DFT results

NiTe2 contact to monolayer InSe by r2SCAN+rVV10 => unrelaxed W_sep 0.250 J/m^2, interfacial separation d_int 3.456 Å, work function Φ of the contact 4.654 eV, vacuum level shift on adding the 2D layer -0.049 eV
monolayer SnS2 on AuIn2(111) by r2SCAN+rVV10 => unrelaxed W_sep 0.643 J/m^2, interfacial separation d_int 2.38 Å, work function Φ of the contact 4.23 eV, vacuum level shift on adding the 2D layer 0.913 eV
Ag(100) contact to monolayer ZrS3 by r2SCAN+rVV10 (remark: the sheet didn't stay whole) => unrelaxed W_sep 1.442 J/m^2, interfacial separation d_int 2.397 Å, work function Φ of the contact 4.314 eV, vacuum level shift on adding the 2D layer 0.991 eV
monolayer SnSe on Ti3C2Cl2 by r2SCAN+rVV10 => unrelaxed W_sep 0.275 J/m^2, interfacial separation d_int 3.37 Å, work function Φ of the contact 4.52 eV, vacuum level shift on adding the 2D layer 0.00438 eV
monolayer MoS2 on Os(10-10) by r2SCAN+rVV10 => unrelaxed W_sep 1.865 J/m^2, interfacial separation d_int 2.249 Å, work function Φ of the contact 5.193 eV, vacuum level shift on adding the 2D layer -0.214 eV
V(110) contact to monolayer MoS2 by r2SCAN+rVV10 (remark: the sheet didn't stay whole) => unrelaxed W_sep 2.45 J/m^2, interfacial separation d_int 2.01 Å, work function Φ of the contact 4.94 eV, vacuum level shift on adding the 2D layer 0.0514 eV
monolayer antimonene on As(01-12) by r2SCAN+rVV10 => unrelaxed W_sep 0.342 J/m^2, interfacial separation d_int 3.308 Å, work function Φ of the contact 4.550 eV, vacuum level shift on adding the 2D layer -0.307 eV
Mo(110) contact to monolayer ZrS2 by r2SCAN+rVV10 (remark: the sheet didn't stay whole) => unrelaxed W_sep 2.488 J/m^2, interfacial separation d_int 2.069 Å, work function Φ of the contact 4.670 eV, vacuum level shift on adding the 2D layer 0.466 eV
Sb(01-12) contact to monolayer MoS2 by r2SCAN+rVV10 => unrelaxed W_sep 0.357 J/m^2, interfacial separation d_int 3.34 Å, work function Φ of the contact 4.18 eV, vacuum level shift on adding the 2D layer 0.359 eV
PdBi2 contact to monolayer MoTe2 by r2SCAN+rVV10 => unrelaxed W_sep 0.349 J/m^2, interfacial separation d_int 3.67 Å, work function Φ of the contact 3.83 eV, vacuum level shift on adding the 2D layer 0.238 eV
Td-MoTe2 contact to monolayer MoSSe (S side down) by r2SCAN+rVV10 => unrelaxed W_sep 0.276 J/m^2, interfacial separation d_int 3.39 Å, work function Φ of the contact 4.64 eV, vacuum level shift on adding the 2D layer -0.541 eV
monolayer phosphorene on MoSi2(110) by r2SCAN+rVV10 => unrelaxed W_sep 1.67 J/m^2, interfacial separation d_int 2.48 Å, work function Φ of the contact 4.09 eV, vacuum level shift on adding the 2D layer 0.476 eV